HoMg(110)/ferroelectric orthorhombic ZrO₂(210) stack by r2SCAN+rVV10 => shortest interfacial contact distance 2.08 Å, dipole potential step across the interface 0.93 eV
La3NiInS7 (space group P63) by DFT (r2SCAN) => 5d-projected electron count per La site in the occupied bands 1.7, 4f-projected electron count per La site in the occupied bands 0.2, occupied La 4f band centre relative to the VBM -1.49 eV, 3d-projected electron count per Ni site in the occupied bands 8.5, occupied Ni 3d band centre relative to the VBM -2.13 eV, 5s-projected electron count per In site in the occupied bands 0.9
BaAl(BO₃)F₂ (space group P-62c) by DFT (r2SCAN) => stiffness coefficient c11 165 GPa, stiffness coefficient c12 78.7 GPa, stiffness coefficient c13 41.4 GPa, stiffness coefficient c33 98.2 GPa, stiffness coefficient c44 42.4 GPa
La₂ZnAl (space group Fm-3m) by DFT (r2SCAN) => real dielectric function ε1(633 nm) -1.6, ε2 at 633 nm 24
Y₂PdAu (space group P2₁/m) by DFT (r2SCAN) => plasma frequency 3.83 eV, √⟨v_F²⟩ 4.86 ×10⁵ m/s, product of electrical resistivity ρ and carrier mean free path λ 17.5 ×10⁻¹⁶ Ω m², smallest intraband plasma frequency 3.12 eV, largest principal plasma frequency 4.31 eV, ρ × λ (best axis) 14.3 ×10⁻¹⁶ Ω m²
Y7Au2Te2 (space group Imm2) by DFT (r2SCAN) (remark: metallic, and in good metals electrons carry most of the heat) => K/G 2.04, speed of sound (longitudinal) 3.95 km/s, transverse speed of sound 2.15 km/s, average sound velocity 2.40 km/s, Debye temperature TD 235 K, minimum lattice thermal conductivity 0.50 W/(m K)
Cu₃GaV₄O₁₄ (space group P1) by hybrid DFT (HSE06) => calculated Eg (direct) 0.45 eV
Cd4Hg2Se5Te (space group P3m1), neutral Hg vacancy (site 1 of 2), 48-atom cell, from the pure elements by hybrid DFT (HSE06) (remark: doubtful: it includes the strain energy of another functional's geometry) => formation energy 3.00 eV
(001) BiTe₂ surface (space group C2/m), outermost layer Te, subsurface Bi, from the bulk band edges by hybrid DFT (HSE06) => surface electron affinity 4.07 eV
Zr₃In₇ (space group C2/m) by DFT (r2SCAN) => PDOS(EF) of zirconium 4d orbitals per eV per atom of Zr 0.86, PDOS(EF) of indium 5s orbitals per eV per atom of In 0.059, PDOS(EF) of indium 5p orbitals per eV per atom of In 0.17
C9H14Br5Cu2N (space group P-1) by r2SCAN+rVV10 => stiffness coefficient c24 -1.2 GPa, stiffness coefficient c25 -1.0 GPa, stiffness coefficient c26 -0.8 GPa, stiffness coefficient c34 -2.4 GPa, stiffness coefficient c35 -0.1 GPa, stiffness coefficient c36 -0.7 GPa
CoPd₃ (space group I4/mmm) by r2SCAN + SOC => spin magnetization 0.61 T [expt.: CoPd3 (phase not stated): saturation moment per atom 0.85 μB (extrapolated to 0 K and infinite field, magnetic induction)]
ZnB₂O₄ (space group C2/c) by DFT (r2SCAN) => phonon free energy at 50 K 111 meV atom⁻¹, phonon free energy at 100 K 111 meV atom⁻¹, phonon free energy at 200 K 106 meV atom⁻¹, phonon free energy at 298 K 97 meV atom⁻¹, phonon free energy at 600 K 41 meV atom⁻¹, phonon free energy at 1000 K -81 meV atom⁻¹
GdOBr (space group P4/nmm), evaluated at temperature T = 600 K by r2SCAN+rVV10 => v_median of heat carriers along the axis of smallest κ 0.86 km/s, median phonon lifetime (heat-carrying modes, minimum-κ direction) 3.7 ps
CaLaPdZn (space group F-43m) by DFT (r2SCAN) => lightness (L*) 76, a* value -12, CIE b* 6, C* (CIELAB color) 13
orthorhombic MoB by DFT (r2SCAN) => plasma frequency 6.87 eV, √⟨v_F²⟩ 6.62 ×10⁵ m/s, product of electrical resistivity ρ and carrier mean free path λ 7.29 ×10⁻¹⁶ Ω m², smallest intraband plasma frequency 6.10 eV, largest principal plasma frequency 7.66 eV, ρ × λ (best axis) 5.70 ×10⁻¹⁶ Ω m²
AgMg₂GaTe₄ (space group I-42m) by r2SCAN+rVV10 => highest-frequency Ga NQR line 0.231 MHz, Vzz at the Te nucleus 27.7 ×10²¹ V/m², (Vxx − Vyy)/Vzz at the Te site 0.06
Sr₂Bi₂Te₅ (space group P-3m1) by r2SCAN+rVV10 (remark: without LO-TO splitting) => top zone-centre optical mode 163 cm^-1
CuHg₂InS₄ (space group Pmn2₁), Hᵢ, in the growth regime where the defect forms most readily by r2SCAN with HSE06 band edges => formation energy ΔEf with the Fermi level at the center of the bandgap 0.84 eV
Sr2CaRh4Sb3 (space group P-4m2) by DFT (r2SCAN) => 4d-projected electron count per Rh site in the occupied bands 8.7, band center ε_4d − EF of occupied Rh states -2.28 eV, 5s-projected electron count per Sb site in the occupied bands 1.6, band center ε_5s − EF of occupied Sb states -10.06 eV, 5p-projected electron count per Sb site in the occupied bands 3.7, band center ε_5p − EF of occupied Sb states -3.54 eV
A15 Nb₃Al by PBE+D3 => atomic volume 16.9 Å3/atom
K₃LaAc₂Te₆ (space group C2/m) by r2SCAN+rVV10 => 3p-projected electron count per K site in the occupied bands 6.0, occupied K 3p band centre relative to the VBM -13.26 eV, 5d-projected electron count per La site in the occupied bands 1.8, 4f-projected electron count per La site in the occupied bands 0.2, occupied La 4f band centre relative to the VBM -0.60 eV, 6d-projected electron count per Ac site in the occupied bands 1.8
ordered K₁.₅Na₀.₅CeO₃ (space group C2/m) by DFT (r2SCAN) => convex hull distance ΔE_hull 0.0 meV atom⁻¹, cohesive energy of the solid 5.04 eV per atom, density 4.29 g/cm^3
ordered Mg₀.₂₅Cd₀.₂₅Zn₀.₅S (space group I-42m) by r2SCANh, of the electrons alone, at long wavelengths => birefringence 0.003, index of refraction 2.184
Fm-3m Ca(100) on I-42m Cu2ZnGeSe4(001) by r2SCAN+rVV10 => shortest interfacial contact distance 2.79 Å, dipole potential step across the interface -1.53 eV
corundum-type Mg4Ta2O9 (space group P-3c1) by hybrid DFT (HSE06) (remark: the highest polar mode's) => long-wavelength transverse optical (TO) phonon frequency 776 cm^-1
TlCa₂AcSe₄ (space group P2/m) by r2SCAN+rVV10 => NN Ca–Se separation 2.94 Å, NN Ac–Se separation 3.10 Å, NN Tl–Se separation 3.17 Å
HfTi3N4 (space group Cmmm) by DFT (r2SCAN) => fraction of daylight transmitted by a 10-nm-thick film 70 %, width of the hyperbolic frequency range 0.00 eV, average interband dielectric loss factor ε″ over the 800–2500 nm band 8.9
Y₂O₂Te (space group I4/mmm) by DFT (r2SCAN) => K/G 2.02, speed of sound (longitudinal) 4.94 km/s, transverse speed of sound 2.70 km/s, average sound velocity 3.01 km/s, Debye temperature TD 335 K, minimum lattice thermal conductivity 0.80 W/(m K)
HgCd2Se2S (space group Cmc21), La on Hg's site, in the growth that favours it most by r2SCAN+rVV10 with HSE06 band edges => formation energy ΔEf with the Fermi level at the center of the bandgap 0.88 eV
Mg₃Ag₄Al₄ (space group Immm) by DFT (r2SCAN) => mean Bader effective charge QB of Mg 1.54 e, mean Bader effective charge QB of Ag -2.27 e, mean Bader effective charge QB of Al 1.11 e
TiPd₆Tl (space group P4/mmm) by DFT (r2SCAN) => mean Bader basin volume V_Bader of Ti 9.5 Å³, mean Bader basin volume V_Bader of Pd 16.4 Å³, mean Bader basin volume V_Bader of Tl 17.4 Å³